First-principles data

Crystal  Symmetry  System  Method  Result  experiment
GdAuSi  P63/mmc  -  PBE  calculated density 9.89 g/cm3; energy relative to competing phases -102 meV atom⁻¹; atomisation energy per atom 4.60 eV atom⁻¹; DOS at E$_F$ 0.37 per eV per atom  -
Li2PbS2  P-3m1  -  r2SCAN+rVV10  total magnetic moment per atom 0.00 μB/atom  -
Zr$_4$HfSb$_4$  P$\bar{6}$c2  -  r2SCAN+rVV10  calculated density 8.68 g/cm3; energy relative to competing phases 53 meV atom⁻¹; atomisation energy per atom 5.40 eV atom⁻¹; DOS at E$_F$ 0.67 per eV per atom  -
SnAuCu  I4/mmm  -  LDA  cell volume per atom 17.4 A^3/atom  -
Al$_5$BN$_6$  P3m1  -  LDA  harmonic mean of the directional hole effective masses 0.855 m_0  -
NaGaTe2  I-42d, no. 122  lattice parameters set to CuGaTe2 values  PBEsol  harmonic mean of the directional hole effective masses 0.392 m_0  -
Co$_2$Cs$_2$O$_5$  C2  -  r2SCAN+U  cell volume per atom 20.8 A^3/atom  -
AgAlTe2  I-42d  -  PBEsol  a 6.284 Å; unit-cell parameter c 12.12 Å; calculated density 5.415 g/cm3; ⟨d$_{NN}$⟩ 2.662 Å  a = 6.309, c = 11.85 Å (chalcopyrite, 298 K)